{"compound": "CdSiN2", "space_group": "I-42d", "method": "PET-MAD-S 1.6 (machine-learned potential)", "cell volume (Z = 4) [Å³]": 188.2, "volume per atom [Å³]": 11.76}
{"compound": "WMoC2", "space_group": "R-3m", "method": "GGA-PBEsol", "volume of the conventional unit cell (hexagonal axes) [Å³]": 122.8, "number of formula units Z": 3, "volume per atom [Å³]": 10.24}
{"compound": "V3B4", "space_group": "Immm", "method": "MACE-MPA-0 (machine-learned potential)", "volume of the conventional unit cell (Z = 2) [Å³]": 120.6}
{"compound": "trigonal Al₂CaSiGeO₈", "space_group": "P3", "method": "r2SCAN+D3(BJ)-ATM", "unit cell volume [Å³]": 170.8, "number of formula units Z": 1}
{"compound": "CaFe2O4-type La₂BaO₄", "method": "r2SCAN+rVV10", "cell volume (28 atoms) [Å³]": 493.4, "volume per atom [Å³]": 17.62}
{"compound": "VTiTaC3", "space_group": "C2", "method": "HISS", "unit cell volume (12 atoms) [Å³]": 117.8, "volume per atom [Å³]": 9.814}
{"compound": "monoclinic AlGa₃Sb₂As₂", "space_group": "Pm", "method": "LDA", "conventional cell volume (8 atoms) [Å³]": 199.7}
{"compound": "triclinic C₇H₈P₂O₂", "space_group": "P1̄", "method": "rVV10", "conventional cell volume (38 atoms) [Å³]": 429.1}
{"compound": "AlB2-type yttrium diboride", "space_group": "P6/mmm", "method": "r2SCAN+rVV10", "unit-cell volume (3 atoms) [Å³]": 36.27}
{"compound": "tetragonal Sn₂Sr₅IF", "space_group": "I4/mcm", "method": "r²SCAN", "conventional cell volume [Å³]": 1294, "number of formula units Z": 4, "volume per atom [Å³]": 35.95}
{"compound": "tetragonal Sn₃NiEu", "space_group": "I4mm", "method": "PET-OMat-S (machine-learned potential)", "volume of the conventional unit cell [Å³]": 244.6, "number of atoms in the cell": 10}
{"compound": "tetragonal Nb₃Te₂", "space_group": "I4/mmm", "method": "r²SCAN", "unit cell volume (10 atoms) [Å³]": 233.2}
{"compound": "monoclinic SnCdSiO₅", "space_group": "C2/c", "method": "MACE-MPA-0 (machine-learned potential)", "volume of the unit cell [Å³]": 407.4, "number of atoms in the cell": 32}
{"compound": "triclinic LiMnO₅P", "space_group": "P1̄", "method": "r2SCAN+U", "volume of the conventional unit cell [Å³]": 159.0, "number of formula units Z": 2}
{"compound": "triclinic Pd₉B", "space_group": "P1̄", "method": "r²SCAN", "volume of the conventional unit cell [Å³]": 143.0, "number of atoms in the cell": 10}
{"compound": "T2 phase W₅SiB₂", "method": "r²SCAN", "unit-cell volume [Å³]": 403.2, "number of atoms in the cell": 32, "volume per atom [Å³]": 12.60}